First-principles data

[r2SCAN+rVV10] Nb2CSb2 (space group R-3m): layer thickness between outermost nuclei = 6.95 Å, layer strain when freed = 0.0 %, layer spacing in the crystal = 10.85 Å, shortest contact between layers = 4.32 Å